{"formula": "WSr2O5", "sg": "Pnma", "xc": "DFT-PBE", "unit cell volume [Å³]": 453.7, "number of atoms in the cell": 32}
{"formula": "Ni2C", "sg": "I4/mcm", "xc": "DFT-PBEsol", "unit cell volume [Å³]": 101.4, "number of atoms in the cell": 12}
{"formula": "Si3Ge2Sn", "sg": "P3m1", "xc": "PET-OMat-S (machine-learned potential)", "volume of the unit cell [Å³]": 286.1, "number of formula units Z": 2}
{"formula": "V3ScO9", "sg": "C2/c", "xc": "r2SCAN+U", "cell volume (52 atoms) [Å³]": 855.9, "volume per atom [Å³]": 16.46}
{"formula": "NiSnSb", "sg": "R-3m", "xc": "DFT-r2SCAN", "unit-cell volume (hexagonal axes) [Å³]": 374.7, "number of atoms in the cell": 18, "volume per atom [Å³]": 20.82}
{"formula": "Al3In3AsPSb4", "sg": "Cm", "xc": "PET-OMat-S (machine-learned potential)", "unit cell volume [Å³]": 726.1, "number of formula units Z": 2}
{"formula": "Hf2Sc3KCs2S10", "sg": "Cm", "xc": "r2SCAN+rVV10", "volume of the conventional unit cell (Z = 2) [Å³]": 964.4, "volume per atom [Å³]": 26.79}
{"formula": "CsYTe4", "sg": "P4/nbm", "xc": "r2SCAN+rVV10", "volume of the unit cell (12 atoms) [Å³]": 442.2}
{"formula": "Cd2Mg2STe3", "sg": "Pmm2", "xc": "DFT-HSE06", "volume of the unit cell [Å³]": 252.7, "number of formula units Z": 1, "volume per atom [Å³]": 31.58}
{"formula": "Sn2Tl2Pm5Ca7N4", "sg": "P2/m", "xc": "r2SCAN+rVV10", "volume of the conventional unit cell (Z = 1) [Å³]": 474.0}
{"formula": "ZnAl2Ga2RuSc3", "sg": "Amm2", "xc": "DFT-r2SCAN", "unit cell volume (18 atoms) [Å³]": 314.6, "volume per atom [Å³]": 17.48}
{"formula": "CrRbI3", "sg": "C2/m", "xc": "DFT-PBEsol", "unit cell volume [Å³]": 718.7, "number of atoms in the cell": 20}
{"formula": "AuCuRb2Cl2Br4", "sg": "I4/mmm", "xc": "DFT-PBEsol", "cell volume V (Z = 2) [Å³]": 579.3}
{"formula": "BiTi", "sg": "P4/nmm", "xc": "r2SCAN+D4", "volume of the unit cell (4 atoms) [Å³]": 98.24}
{"formula": "ZrNb3CN3", "sg": "Pm", "xc": "CHGNet 0.3.0 (machine-learned potential)", "cell volume V (Z = 1) [Å³]": 90.87}
{"formula": "AuNb3", "sg": "Pm-3n", "xc": "DFT-PBEsol", "unit cell volume (8 atoms) [Å³]": 138.5}
{"formula": "PtSiO4", "sg": "I41/a", "xc": "DFT-r2SCAN", "conventional cell volume (48 atoms) [Å³]": 444.5, "volume per atom [Å³]": 9.260}
{"formula": "InS", "sg": "Pnnm", "xc": "PET-OMAD-S (machine-learned potential)", "unit-cell volume [Å³]": 184.5, "number of formula units Z": 4, "volume per atom [Å³]": 23.06}
{"formula": "AlNi6As", "sg": "P4/mmm", "xc": "DFT-PBEsol", "unit cell volume (Z = 1) [Å³]": 87.58, "volume per atom [Å³]": 10.95}
{"formula": "FeGe2 (iron digermanide)", "sg": "P42/mnm", "xc": "DFT-r2SCAN", "conventional cell volume (6 atoms) [Å³]": 98.40}
{"formula": "MnWIr6", "sg": "P-6m2", "xc": "DFT-HSE06", "remark": "not the ground state", "volume of the unit cell (Z = 1) [Å³]": 113.2}
{"formula": "PdHf", "sg": "P4/nmm", "xc": "DFT-HSE06", "cell volume V [Å³]": 73.33, "number of formula units Z": 2}
{"formula": "Sc2PBr", "sg": "P4/mmm", "xc": "DFT-PBE", "conventional cell volume (4 atoms) [Å³]": 75.66, "volume per atom [Å³]": 18.91}
{"formula": "RhVO4 (rhodium vanadate)", "sg": "Imma", "xc": "r2SCAN+U", "unit cell volume (Z = 4) [Å³]": 248.9, "volume per atom [Å³]": 10.37}
{"formula": "AgCuLu4La2", "sg": "I4mm", "xc": "DFT-PBEsol", "cell volume [Å³]": 417.0, "number of atoms in the cell": 16}
{"formula": "Sc4Ge5Cl", "sg": "Cmcm", "xc": "r2SCAN+rVV10", "volume of the conventional unit cell (Z = 4) [Å³]": 748.8}
{"formula": "Al2InW", "sg": "I4/mmm", "xc": "MACE-MPA-0 (machine-learned potential)", "unit-cell volume [Å³]": 128.9, "number of formula units Z": 2}
{"formula": "ScAu2Zn2Ga", "sg": "P-3m1", "xc": "DFT-r2SCAN", "unit cell volume [Å³]": 101.5, "number of formula units Z": 1}
{"formula": "PbSn2SeTe2", "sg": "P-3m1", "xc": "DFT-PBE", "unit cell volume [Å³]": 191.4, "number of formula units Z": 1}
{"formula": "Al2Co3Zn", "sg": "P4/mmm", "xc": "DFT-r2SCAN", "unit cell volume [Å³]": 67.71, "number of atoms in the cell": 6}
{"formula": "Zn4CdS4Te", "sg": "C2", "xc": "DFT-PBEsol", "unit cell volume [Å³]": 436.5, "number of atoms in the cell": 20}
{"formula": "Os5NiNb2", "sg": "Pmmn", "xc": "DFT-r2SCAN", "cell volume V [Å³]": 231.4, "number of atoms in the cell": 16, "volume per atom [Å³]": 14.46}